Simulation summary

With DFT-PBEsol, we obtain for Er1 Nb1 O2 (R3̄m, rhombohedral) a conventional cell volume (hexagonal axes, 12 atoms) of 141.0 Å³ and a volume per atom of 11.75 Å³.
Calculations on MgSi3 (P21/c) with DFT-r2SCAN yield a conventional cell volume (64 atoms) of 1310 Å³.
Calculations on As$_4$Te$_4$SeS (P2/m) with DFT (LDA) yield a conventional cell volume (10 atoms) of 250.4 Å³.
With DFT-r2SCAN, we obtain for CaHBO$_3$ (P2$_1$) a conventional cell volume of 128.5 Å³, a number of formula units Z of 2 and a volume per atom of 10.71 Å³.
With DFT-HSE06, we obtain for MoPt$_2$ (Immm) a conventional cell volume of 89.37 Å³ and a number of formula units Z of 2.
With DFT-PBEsol, we obtain for Mg$_2$GeSn$_3$O$_6$ (Cm) a conventional cell volume of 411.1 Å³, a number of formula units Z of 2 and a volume per atom of 17.13 Å³.
With PET-OMat-S (machine-learned potential), we obtain for WRh2Al (P4/mmm) a conventional cell volume (4 atoms) of 56.77 Å³ and a volume per atom of 14.19 Å³.
With DFT-r2SCAN, we obtain for In$_2$GaAlAs$_4$ (Cm) a conventional cell volume of 409.3 Å³ and a number of formula units Z of 2.
Calculations on AgCuAl (P3m1) with optB88-vdW yield a conventional cell volume (3 atoms) of 46.12 Å³.
Calculations on CrNi3Tl2Se4 (P-4m2) with rev-vdW-DF2 yield a conventional cell volume (Z = 1) of 204.9 Å³ and a volume per atom of 20.49 Å³.
With DFT-r2SCAN, we obtain for BaHgGa$_2$Al (I-4m2) a conventional cell volume of 236.1 Å³ and a number of atoms in the cell of 10.
Calculations on HfSe$_2$S (P2$_1$/m) with DFT-HSE06 yield a conventional cell volume of 192.6 Å³, a number of atoms in the cell of 8 and a volume per atom of 24.08 Å³.